Calculations on Y3Rh9Sn3Si2 (space group P-62m) with DFT (r2SCAN) yield an E_hull of 0.0 meV atom⁻¹, an atomisation energy per atom of 5.66 eV per atom, a Fermi-level density of states of 0.18 per eV per atom, a band value of the electronic specific heat coefficient of 7.3 mJ/(mol K²), a theoretical density of 9.28 g/cc and a ΔHf (incl. SOC) of -0.925 eV per atom.